r2SCAN+rVV10 predicts that Rb3CePu2Te6 in C2/m has an E_f of -1.5 eV per atom.